Computed values

With PBEsol, we obtain for Ca₃Si₈Sr [C222] a unit-cell volume of 497.4 Å³, a number of formula units Z of 2 and a volume per atom of 20.73 Å³.
Calculations on Al₄CdP₄Te [R3m] with PBEsol yield a unit-cell volume (hexagonal axes) of 677.1 Å³ and a number of formula units Z of 3.
Calculations on Ni₂PtSSe₂Te₃ [P1] with r²SCAN+rVV10 yield a unit-cell volume (9 atoms) of 184.8 Å³.
Calculations on Al₈CoMo₂Pt [R3] with PBEsol yield a unit-cell volume (hexagonal axes) of 524.8 Å³, a number of atoms in the cell of 36 and a volume per atom of 14.58 Å³.
Calculations on YCuGa5 [P4/mmm] with r²SCAN yield a unit-cell volume of 125.1 Å³ and a number of atoms in the cell of 7.
Calculations on MoReS₈W₂ [P6̄m2] with GFN1-xTB (tight binding) (remark: doubtful: it relaxed to a cell whose proportions differ from the given one's by over 8%) yield a unit-cell volume of 207.3 Å³ and a number of formula units Z of 1.
With PBE+D3(BJ), we obtain for β-cristobalite O₂Si [I4̄2d] a unit-cell volume of 162.1 Å³ and a number of formula units Z of 4.
Calculations on ClF₂Li [C2/m] with r²SCAN+rVV10 yield a unit-cell volume of 100.7 Å³ and a number of atoms in the cell of 8.
Calculations on SrTiO3 [P4mm] with rigid-ion Morse (force field) (remark: doubtful) yield a unit-cell volume (5 atoms) of 60.36 Å³.
Calculations on FeO₄S [Pnma] with HSEsol yield a unit-cell volume of 278.4 Å³ and a number of atoms in the cell of 24.
Calculations on Ge2N2S [I4/mmm] with PBEsol yield a unit-cell volume of 158.1 Å³ and a number of formula units Z of 2.
With PBEsol, we obtain for GeSi₇TaW₃ [P4mm] a unit-cell volume (Z = 1) of 165.4 Å³ and a volume per atom of 13.78 Å³.
Calculations on Cd3Hg2Zn3S8 [P3m1] with Stillinger-Weber (force field) yield a unit-cell volume of 365.8 Å³ and a number of atoms in the cell of 16.
Calculations on HgMgSe₂ [P4̄m2] with WC yield a unit-cell volume of 110.3 Å³ and a number of formula units Z of 1.
Calculations on AgPdZn [I4mm] with HSE06 (remark: doubtful: it relaxed to a cell whose proportions differ from the given one's by over 8%) yield a unit-cell volume (6 atoms) of 93.01 Å³ and a volume per atom of 15.50 Å³.
With TM, we obtain for Cd₃MgSTe₃ [R3m] a unit-cell volume (hexagonal axes) of 758.3 Å³ and a number of formula units Z of 3.
Calculations on I₂OTh [Cm] with rVV10 yield a unit-cell volume (8 atoms) of 234.7 Å³.
Calculations on zinc-blende PbTe with PBEsol yield a unit-cell volume (Z = 4) of 374.5 Å³ and a volume per atom of 46.81 Å³.
Calculations on B₂NbZr [Amm2] with PBE yield a unit-cell volume of 99.84 Å³ and a number of atoms in the cell of 8.
Calculations on Ga3BAsSb2P [Pm] with LDA yield a unit-cell volume of 171.3 Å³ and a number of formula units Z of 1.
Calculations on CuAu-ordered AsGa₂P with PBE yield a unit-cell volume (4 atoms) of 88.94 Å³ and a volume per atom of 22.23 Å³.
Calculations on CdHgTe₂ [P4̄m2] with PBE+D4 yield a unit-cell volume of 141.6 Å³ and a number of atoms in the cell of 4.
With PBEsol, we obtain for Cu₂NiSr [R3m] a unit-cell volume (hexagonal axes) of 223.1 Å³, a number of formula units Z of 3 and a volume per atom of 18.59 Å³.
With r²SCAN, we obtain for Br₃H₄In₂N [P2] a unit-cell volume of 197.0 Å³ and a number of formula units Z of 1.